First-principles data

## orthorhombic La2GeP in Cmcm, no. 63
r²SCAN+rVV10 results
average La Bader charge: 1.50 e
average Ge Bader charge: -1.19 e
average P Bader charge: -1.82 e